formula & case & theory & remark & site-to-site standard deviation of the vertical transition level (+1 → 0) relative to the valence band maximum [eV] & site-to-site standard deviation of the vertical transition level (-1 → 0) relative to the valence band maximum [eV] \\
\hline
amorphous LaAlO3 & Bi on La's site & HSE06 & this method missed its lab check; a learned potential made the glass & 0.27 & 0.50 \\